With LDA, we obtain for ordered Na₀.₇₅Li₁.₂₅O (P4̄3m, no. 215) (remark: doubtful: the cell and its end members may not have kept one structure) an alloy formation enthalpy from the Fm3̄m parent compounds Li₂O and Na₂O of 114.6 meV/atom.